DFT results

TaPd8 (I4/mmm) | DFT-r2SCAN | Fermi-level density of states g(EF) in the presence of SOC: 0.61 per eV per atom
Cu3Ti3NbO12 (R-3) | DFT-r2SCAN | mean atomic volume: 10.6 Å³ per atom